According to r²SCAN, trigonal Ba3Mg2Au4Zn2 (space group P-3m1) has a real part of the dielectric constant at a wavelength of 633 nm of -9.2 and an ε″(633 nm) of 13.
According to r²SCAN, tetragonal Ba2Pt3Sn4Ge (space group P-4m2) has a real part of the dielectric constant at a wavelength of 633 nm of -5.2 and an ε″(633 nm) of 16.
According to r²SCAN, orthorhombic HfCu2Zn10 (space group Fmmm) has a real part of the dielectric constant at a wavelength of 633 nm of -3.0 and an ε″(633 nm) of 19.
According to r2SCAN+rVV10, LaGeSb (space group Cmcm) has a real part of the dielectric constant at a wavelength of 633 nm of 3.0 and an ε″(633 nm) of 13.
At the r²SCAN level, orthorhombic Y4MgCu3 (space group Pmmm) shows a real part of the dielectric constant at a wavelength of 633 nm of -1.9 and an ε″(633 nm) of 11.
According to r2SCAN+U, trigonal BaNbV2O8 (space group P-3m1) has a real part of the dielectric constant at a wavelength of 633 nm of 3.3 and an ε″(633 nm) of 0.14.
According to r²SCAN, CaPd2Zn9 (space group P6/mmm) has a real part of the dielectric constant at a wavelength of 633 nm of -13 and an ε″(633 nm) of 16.
At the r²SCAN level, tetragonal Mg3Pd12Sb (space group P4/mmm) shows a real part of the dielectric constant at a wavelength of 633 nm of -5.4 and an ε″(633 nm) of 21.
According to r²SCAN, CaMgCd4 (space group C2/m) has a real part of the dielectric constant at a wavelength of 633 nm of -17 and an ε″(633 nm) of 18.
According to r2SCAN+rVV10, rhombohedral SrZrBi2 (space group R-3m) has a real part of the dielectric constant at a wavelength of 633 nm of 4.9 and an ε″(633 nm) of 8.1.
At the r2SCAN+rVV10 level, Th6As2P3S (space group C2/m) shows a real part of the dielectric constant at a wavelength of 633 nm of -0.75 and an ε″(633 nm) of 3.9.
At the r²SCAN level, Y5Ru4Sn (space group P4/mmm) shows a real part of the dielectric constant at a wavelength of 633 nm of -2.5 and an ε″(633 nm) of 15.
At the r²SCAN level, hexagonal CaPd6In (space group P-6m2) shows a real part of the dielectric constant at a wavelength of 633 nm of -7.5 and an ε″(633 nm) of 20.
At the r²SCAN level, hexagonal Pd9Cu3B5 (space group P-62m) shows a real part of the dielectric constant at a wavelength of 633 nm of -3.1 and an ε″(633 nm) of 23.
According to r²SCAN, tetragonal Ti5Mo (space group P4/mmm) has a real part of the dielectric constant at a wavelength of 633 nm of -1.1 and an ε″(633 nm) of 17.
According to r²SCAN, orthorhombic CaMgPtIn (space group Amm2) has a real part of the dielectric constant at a wavelength of 633 nm of -5.3 and an ε″(633 nm) of 11.
At the r²SCAN level, tetragonal ZrW4Mo5 (space group P4/mmm) shows a real part of the dielectric constant at a wavelength of 633 nm of -6.1 and an ε″(633 nm) of 30.
According to r²SCAN, DyNiSn (space group Pnma) has a real part of the dielectric constant at a wavelength of 633 nm of 1.8 and an ε″(633 nm) of 15.
According to r²SCAN, Dy5NiPb3 (space group P63/mcm) has a real part of the dielectric constant at a wavelength of 633 nm of 2.4 and an ε″(633 nm) of 16.
At the r²SCAN level, tetragonal CaAuZn2Si (space group I4mm) shows a real part of the dielectric constant at a wavelength of 633 nm of 9.4 and an ε″(633 nm) of 17.
According to r²SCAN, rhombohedral BaPd2Ag (space group R-3m) has a real part of the dielectric constant at a wavelength of 633 nm of 0.95 and an ε″(633 nm) of 8.1.
According to r²SCAN, La7Pt5 (space group C2/m) has a real part of the dielectric constant at a wavelength of 633 nm of -6.5 and an ε″(633 nm) of 13.
At the r²SCAN level, orthorhombic SrMgAgZn2 (space group Imm2) shows a real part of the dielectric constant at a wavelength of 633 nm of -17 and an ε″(633 nm) of 6.6.
At the r²SCAN level, monoclinic Pt3Si shows a real part of the dielectric constant at a wavelength of 633 nm of 4.9 and an ε″(633 nm) of 29.